DFT results

Crystal, Symmetry, Method, Result
Ru₂Zr₃Si₄, "C2/m, no. 12", DFT-r2SCAN, conventional cell volume (Z = 2) 295.7 Å³
Zn₂BeMgTe₄, "P3m1, no. 156", DFT-PBEsol, conventional cell volume 221.9 Å³; number of atoms in the cell 8; volume per atom 27.74 Å³
AlAgLi₂, "Fm3̄m, no. 225", DFT-r2SCAN, conventional cell volume 242.7 Å³; number of formula units Z 4
Ti₃SnO₈, "P3m1, no. 156", MACE-MPA-0+D3(BJ) (machine-learned potential), conventional cell volume 311.0 Å³; number of formula units Z 1
Sn₂Al₃RhLa₃, "P6̄2m, no. 189", PET-OMat-S (machine-learned potential), conventional cell volume 224.5 Å³; number of formula units Z 1
Na₂GeN₂, "I4̄2d, no. 122", HSEsol, conventional cell volume (Z = 4) 245.2 Å³
Nb2O5, Pmmn, SevenNet-0+D3(BJ) (machine-learned potential), conventional cell volume 202.7 Å³; number of formula units Z 2
ordered Cd₀.₂₅Zn₀.₂₅Hg₀.₅S₀.₂₅Te₀.₇₅, "Amm2, no. 38", BEEF-vdW, conventional cell volume 530.6 Å³; number of atoms in the cell 16; volume per atom 33.16 Å³
CaCu5-type LaCu5, P6/mmm, CHGNet 0.3.0 (machine-learned potential), conventional cell volume (Z = 1) 94.55 Å³; volume per atom 15.76 Å³
CuNa₄CsO₂Se, "P4/mmm, no. 123", DFT-PBEsol, conventional cell volume (9 atoms) 207.9 Å³; volume per atom 23.10 Å³
InTi₄SiC₂, "P6̄m2, no. 187", DFT-PBEsol, conventional cell volume 109.0 Å³; number of formula units Z 1
Ba₅Si, "P4/mmm, no. 123", optPBE-vdW, conventional cell volume (Z = 1) 305.8 Å³
Zn₆Se₅Te, "P31m, no. 157", DFT-PBEsol, conventional cell volume 278.2 Å³; number of atoms in the cell 12
TlRbCs₂Cl₄, "I4/mmm, no. 139", DFT-r2SCAN, conventional cell volume 624.4 Å³; number of formula units Z 2
A15 Ti3Hg, Pm-3n, LAK, conventional cell volume (Z = 2) 144.2 Å³
Li₂TeO₃, "Cc, no. 9", MACE-MPA-0 (machine-learned potential), conventional cell volume 311.2 Å³; number of atoms in the cell 24; volume per atom 12.97 Å³
NbSi, "P6₃/mmc, no. 194", DFT-PBEsol, conventional cell volume (Z = 2) 62.92 Å³; volume per atom 15.73 Å³
Sc₂GeSe, "P6₃/mmc, no. 194", DFT-HSE06, conventional cell volume (Z = 2) 168.5 Å³
In4GaP4Bi, Imm2, r2SCAN+SOC, conventional cell volume 535.4 Å³; number of atoms in the cell 20
In₃As₂Sb, "Imm2, no. 44", DFT-PBEsol, conventional cell volume (Z = 2) 363.1 Å³
Ga₂ZnSe₄, "Fmm2, no. 42", PET-OMat-S (machine-learned potential), conventional cell volume 697.9 Å³; number of atoms in the cell 28; volume per atom 24.93 Å³
Ti₂O₃, "P2₁/c, no. 14", r2SCAN+U, conventional cell volume (Z = 4) 216.4 Å³; volume per atom 10.82 Å³
scheelite-type VScO₄, -, DFT-r2SCAN, conventional cell volume 251.6 Å³; number of formula units Z 4
CaGa2P2, P63/mmc, DFT-r2SCAN, conventional cell volume 209.4 Å³; number of formula units Z 2; volume per atom 20.94 Å³
Zr4MoN4, I4/m, DFT-r2SCAN, conventional cell volume (18 atoms) 229.5 Å³
FeMnCaP₂, "I4̄m2, no. 119", PET-OMat-S (machine-learned potential), conventional cell volume 147.1 Å³; number of formula units Z 2
ZnNH₂Cl, "Pna2₁, no. 33", DFT-r2SCAN, conventional cell volume 265.4 Å³; number of formula units Z 4
Pd₃Sb, "Fm3̄m, no. 225", DFT-r2SCAN, conventional cell volume (Z = 4) 262.1 Å³
AlCo₂Si₂, "P3̄m1, no. 164", DFT-r2SCAN, conventional cell volume (Z = 1) 60.25 Å³; volume per atom 12.05 Å³
TlZnCsF₄, "I4mm, no. 107", DFT-PBEsol, conventional cell volume (Z = 2) 252.3 Å³; volume per atom 18.02 Å³
Sr₄AsPClBr, "P2/m, no. 10", DFT-r2SCAN, conventional cell volume (8 atoms) 253.4 Å³
SrBaSiO₄, "P2₁/m, no. 11", DFT-r2SCAN, conventional cell volume (Z = 2) 222.9 Å³